compound & space group & method & tuned share of exact exchange at short range [%] & spread of the Wannier function that it's tuned on [Å²] \\
\hline
Ag3BiSe3 & R3c & an optimally tuned hybrid (PBE-based) & 25.1 & 3.25 \\